Sr$_{2}$CaPbSe$_{4}$ (P2/m, no. 10) was studied in r2SCAN+rVV10, where its calculated direct gap E$_{g}$^dir equals 2.68 eV and its calculated E$_{g}$ (with SOC) equals 2.21 eV.